Simulation summary

Ti₃NiIr₂GaAl₂ in Amm2 by DFT (r2SCAN) => Re εr at 633 nm wavelength 4.9, imaginary permittivity ε″ at 633 nm 27
intermetallic Ba₂PtAg₃In₄ in P-4m2 by DFT (r2SCAN) => Re εr at 633 nm wavelength -11, imaginary permittivity ε″ at 633 nm 11
intermetallic Ag₂Zn₃Al in C2/m by DFT (r2SCAN) => Re εr at 633 nm wavelength -25, imaginary permittivity ε″ at 633 nm 22
intermetallic YAg₂Sn₂ in P4/nmm by DFT (r2SCAN) => Re εr at 633 nm wavelength -2.4, imaginary permittivity ε″ at 633 nm 25
Ti5TaC5 in C2/m by DFT (r2SCAN) => Re εr at 633 nm wavelength 1.1, imaginary permittivity ε″ at 633 nm 16
Pd2Cu5Ag in I4/mmm by DFT (r2SCAN) => Re εr at 633 nm wavelength -10, imaginary permittivity ε″ at 633 nm 16
La₃NiPt₂ZnSn₂ in Amm2 by DFT (r2SCAN) => Re εr at 633 nm wavelength -2.6, imaginary permittivity ε″ at 633 nm 19
platinum copper indium boride Pt₄Cu₂In₂B in I4/mmm by DFT (r2SCAN) => Re εr at 633 nm wavelength 2.6, imaginary permittivity ε″ at 633 nm 15
niobium nickel selenide NbNiSe₅ in Cmcm by r2SCAN+rVV10 => Re εr at 633 nm wavelength 1.4, imaginary permittivity ε″ at 633 nm 16
strontium nickel silicide SrNi₃Si₂ in P6₃/mmc by DFT (r2SCAN) => Re εr at 633 nm wavelength -3.1, imaginary permittivity ε″ at 633 nm 11
Zr2NiPtCu2In2 in P-4m2 by DFT (r2SCAN) => Re εr at 633 nm wavelength 3.4, imaginary permittivity ε″ at 633 nm 15
intermetallic BaCa₂Zn in P4/mmm by DFT (r2SCAN) => Re εr at 633 nm wavelength -5.5, imaginary permittivity ε″ at 633 nm 10
intermetallic Mg₆ZnIn₂ in P-62m by DFT (r2SCAN) => Re εr at 633 nm wavelength -31, imaginary permittivity ε″ at 633 nm 30
ZnSbN in Cm by r2SCAN+rVV10 => Re εr at 633 nm wavelength 3.0, imaginary permittivity ε″ at 633 nm 2.3
intermetallic BaRh₂Ga₂ in I4/mmm by DFT (r2SCAN) => Re εr at 633 nm wavelength -4.4, imaginary permittivity ε″ at 633 nm 19
Ag2ICl2 in Immm by r2SCAN+rVV10 => Re εr at 633 nm wavelength -3.7, imaginary permittivity ε″ at 633 nm 1.6
intermetallic La₃PdAg₂ in Cmmm by DFT (r2SCAN) => Re εr at 633 nm wavelength 0.89, imaginary permittivity ε″ at 633 nm 11
barium yttrium scandium telluride Ba₃Y₃ScTe₈ in R-3m by r2SCAN+rVV10 => Re εr at 633 nm wavelength 5.9, imaginary permittivity ε″ at 633 nm 0.94
strontium iridium silicide Sr₂Ir₂Si in C2/c by DFT (r2SCAN) => Re εr at 633 nm wavelength 4.1, imaginary permittivity ε″ at 633 nm 15
intermetallic Sr₂Pt₃Zn₄In in P-4m2 by DFT (r2SCAN) => Re εr at 633 nm wavelength -9.2, imaginary permittivity ε″ at 633 nm 18
strontium iridium copper germanide SrIrCuGe₂ in I-4m2 by DFT (r2SCAN) => Re εr at 633 nm wavelength -1.8, imaginary permittivity ε″ at 633 nm 5.3
vanadium manganese boride VMnB₄ in P6/mmm by DFT (r2SCAN) => Re εr at 633 nm wavelength -0.42, imaginary permittivity ε″ at 633 nm 19
intermetallic Mg₃Rh₄Ga in R-3m by DFT (r2SCAN) => Re εr at 633 nm wavelength -3.6, imaginary permittivity ε″ at 633 nm 13
dysprosium aluminum germanide DyAlGe in Cmcm by DFT (r2SCAN) => Re εr at 633 nm wavelength 4.5, imaginary permittivity ε″ at 633 nm 24